CsRbSn2I6 [P6_3/mmc] by r²SCAN+rVV10 => conventional cell volume 918.4 Å³, number of formula units Z 2, volume per atom 45.92 Å³
Zr2Ta4Mo2Si3Ge [C2] by PBEsol => unit-cell volume 390.9 Å³, number of formula units Z 2
SrHfP2 [R3m] by PET-MAD-S 1.6 (machine-learned potential) => unit cell volume (hexagonal axes, 12 atoms) 274.6 Å³
Ga4AlN4As [I-4m2] by HSE12 => cell volume V (20 atoms) 257.8 Å³